Computed values

formula, symmetry, case, theory, "mean lattice thermal conductivity at 300 K by the Boltzmann equation in r2SCAN, with one element's mass changed [W/(m K)]", "lattice thermal conductivity in its best direction at 300 K by the Boltzmann equation in r2SCAN, with one element's mass changed [W/(m K)]", "lattice thermal conductivity in its worst direction at 300 K by the Boltzmann equation in r2SCAN, with one element's mass changed [W/(m K)]", "ratio of the best direction's lattice thermal conductivity to the worst's at 300 K by the Boltzmann equation in r2SCAN, with one element's mass changed", "mean lattice thermal conductivity with one isotope of each element at 300 K by the Boltzmann equation in r2SCAN, with one element's mass changed [W/(m K)]", "mean width of the phonons, as a share of their frequency, at 300 K by the Boltzmann equation in r2SCAN, with one element's mass changed [%]"
ZnHgMg2Se4, I-42m, "temperature: 300, mass of: Hg, mass: 65.4", "Boltzmann equation in r2SCAN+rVV10, with Hg's mass set to 65.4", 3.78, 3.97, 3.39, 1.17, 3.86, 1.58